DFT results

We ran r²SCAN+rVV10 on Ta4Pt3S16 (C2/m) and found that its density of states at the Fermi level is 0.096 per eV per atom.
We ran r²SCAN+rVV10 on C16H22Cl6F2N2Sn (P-1) and found that its electron mass 5° off the a-axis is 1.8 m0, its effective electron mass at 6° to the b* axis is 4.1 m0 and its conduction-band effective mass normal to the (001) plane is 34 m0.
When V(N) (q = 0) (next to 1 Ga and 3 In) in In4GaAlN6 (P3) (simulation box of 36 atoms) is calculated with r²SCAN, the average outward displacement of the defect's nearest neighbors is -0.055 Å and the maximum host-atom displacement Δr_max is 0.203 Å.
We ran r²SCAN and r²SCAN+rVV10 on Ga7AlSb8 (F-43m) and found that its ε_∞ is 14.4, its ε_ion is 1.14, its RI is 3.80, its Δn is 0.000, its normal-incidence reflectivity from ε_∞ is 0.340 and its electronic dipole polarizability is 89.1 Å³ per formula unit.
When Cu2AlBSe4 (I-4) (uniaxial [001] strain of -1.5%) is calculated with HSE, the calculated direct gap E_g,dir is 2.600 eV, the strain energy is 0.895 meV/atom and the uniaxial stress (tension positive) is -0.975 GPa.
We ran r²SCAN shifted to the HSE06 gap on LaBSe3 (Pna2_1) and found that its photon energy hν at the 1 per micron onset of direct absorption is 2.87 eV, its calculated absorption onset energy minus bandgap is 0.09 eV, its photon energy hν at the 10 per micron onset of direct absorption is 3.23 eV, its optical absorption coefficient for vertical transitions at a wavelength of 589 nm is 0.00 per μm and its theoretical maximum power conversion efficiency of a 0.5 μm thick solar cell from direct absorption is 5.9 %.
We ran r²SCANh+SOC on CdZn4Se4Te (R3m) (at 1 GPa) and found that its volume per atom is 25 A^3/atom.
When ordered Zr0.5Ti0.5S3 (Pm) (+5.4% [010]/[001] shear strain) is calculated with optB86b-vdW, the strain energy is 3.617 meV/atom and the shear stress is 1.053 GPa.
When Tl3Pr2DyTe6 (C2/m) is calculated with r²SCAN+rVV10 (remark: 4f levels left out), the ΔE_hull is 3 meV/atom, the calculated density is 7.10 g/cm^3 and the E_form (SOC) is -1.207 eV per atom.
When Sc5Te (P4/mmm) is calculated with r²SCAN, the N_3d(E_F) of Sc in states/(eV·Sc atom) is 0.95, the N_5s(E_F) of Te in states/(eV·Te atom) is 0.006 and the N_5p(E_F) of Te in states/(eV·Te atom) is 0.045.
When β-TeI (C2/m) (at 600 K) is calculated with r²SCAN+rVV10, the 50% quantile of the κ_L-weighted phonon frequency distribution is 31 1/cm and the 90% quantile of the κ_L-weighted phonon frequency distribution is 127 1/cm.
We ran r²SCAN+rVV10 on an aluminum phosphide (100) (F-43m)/AlInAs2 (001) (P-4m2) [zincblende (100)] junction and found that its minimum interfacial distance is 2.42 Å.